Compound & Symmetry & Case & Theory & Remark & Heat of solution with respect to the pure elemental solute [eV] \\
\hline
C15 LaNi2 & - & dilute Sn dopant & r2SCAN meta-GGA & it replaces La; with a chemical potential of -0.23 eV for the replaced atom & -0.43 \\
cubic Sc2Co21B6 & Fm-3m & dilute Ga dopant & r2SCAN meta-GGA & it replaces Sc; with a chemical potential of -1.66 eV for the replaced atom & -0.50 \\
eta-AuSn4 & Ccce & dilute Ge dopant & r2SCAN meta-GGA & it replaces Sn; with a chemical potential of 0.0 eV for the replaced atom & 0.41 \\
tetragonal LaB2C2 & P4/mbm & dilute Al dopant & r2SCAN meta-GGA & it replaces B; with a chemical potential of -0.83 eV for the replaced atom & 1.93 \\
TiSi2-type TiGe2 & - & dilute Mg dopant & r2SCAN meta-GGA & it replaces Ge; with a chemical potential of 0.0 eV for the replaced atom & 0.57 \\
tetragonal perovskite SrRuO3 & I4/mcm & dilute Si dopant & r2SCAN meta-GGA & it replaces Ru; with a chemical potential of -1.12 eV for the replaced atom & -5.50 \\
Sc8C4N & R-3m & dilute Pt solute & r2SCAN meta-GGA & it replaces N; with a chemical potential of -4.0 eV for the replaced atom & -1.44 \\